DFT results

| compound | symmetry | functional | colour CIELAB (L*) | colour CIELAB (a*) | colour CIELAB (b*) | colour CIELAB (C*) |
|---|---|---|---|---|---|---|
| Ti$_4$CSb | C2/c, #15 | r2SCAN meta-GGA | 75 | 0.00 | 3 | 3 |
| AlZr$_2$Hf$_3$ | Cmmm, #65 | r2SCAN meta-GGA | 79 | 2 | 2 | 3 |
| PdPt6Al | P4/mmm | r2SCAN meta-GGA | 86 | -2 | 4 | 5 |
| GaCu$_6$Si | Pmm2, #25 | r2SCAN meta-GGA | 75 | 26 | 3 | 26 |
| Al$_4$Zn$_3$MgSr$_2$ | P$\bar{4}$m2, #115 | r2SCAN meta-GGA | 80 | 3 | 1 | 3 |
| Mg3Rh4Ga | R-3m | r2SCAN meta-GGA | 77 | 2 | 1 | 2 |
| Ir$_3$Mg | Imm2, #44 | r2SCAN meta-GGA | 83 | 1 | 0.00 | 1 |
| CuPd$_4$Sr$_2$Ge$_3$ | P$\bar{4}$m2, #115 | r2SCAN meta-GGA | 79 | 4 | 10 | 10 |
| Sc2Mn5B4 | Fmmm | r2SCAN meta-GGA | 76 | 2 | 3 | 4 |
| Ga$_2$Rh$_5$Ca$_2$Ge | P4/mbm, #127 | r2SCAN meta-GGA | 76 | 0.00 | 6 | 6 |
| Al$_2$Ga$_2$Au$_5$ | P$\bar{1}$, #2 | r2SCAN meta-GGA | 86 | 0.00 | 0.00 | 0.00 |
| Rh$_2$Nb | Cmmm, #65 | r2SCAN meta-GGA | 83 | 2 | 0.00 | 2 |